Computed values

| Formula | Space group | Case | expt. | Functional | Result |
|---|---|---|---|---|---|
| CdZn$_3$Se$_3$Te | R3m | - | - | DFT-r2SCAN | V/N 25.6 Å³ per atom |
| tungstenite (tungsten disulfide) | P6$_3$/mmc | - | bulk modulus = 61 GPa | r2SCAN+rVV10, Reuss's bound at 300 K | B$_R$ (300 K, r2SCAN) 37.8 GPa |
| RhAs | Pnma | - | superconducting temperature = 0.58 K (B31) | DFT-r2SCAN | electron-phonon interaction constant λ$_{el}$-ph 0.44; partial λ of the lowest three phonon branches relative to λ$_{tot}$ 20 %; superconducting T$_c$ 0.54 K; T$_c$ (anisotropic) 0.68 K; McMillan T$_c$ 0.61 K; Allen–Dynes T$_c$ 0.62 K |
| Y$_2$Fe$_4$SnGe$_3$ | Amm2 | double counting: fixed, bands: pbesol, kelvin: 600 | - | PBEsol+DMFT at 600 K with a fixed double counting | magnetic-ion PDOS normalized to the total DOS at the poorer DMFT gap edge (0 when the gap is absent or determined by a wide band) 0.00 % |
| ordered W$_{0.5}$Mo$_{0.5}$Te$_2$ | P$\bar{6}$m2 | at T = 300 K | - | r2SCAN+rVV10 | κ$_L$ ∥ a (within one 100 nm grain) 12 W/mK; b-axis κ$_{ph}$ within one 100 nm crystallite 12 W/mK; κ$_L$ ∥ c (within one 100 nm grain) 0.51 W/mK |
| La$_5$YMg$_2$ | I4/mmm | - | - | DFT-r2SCAN | V/N 33.9 Å³ per atom |
| NbW7 | P4/mmm | - | - | PET-OMAD-S (machine-learned potential) | V/N 15.9 Å³ per atom |
| Ba$_2$ZrSe$_2$S$_2$ | I4/mmm | - | - | DFT-HSE06 | calculated band gap 1.15 eV |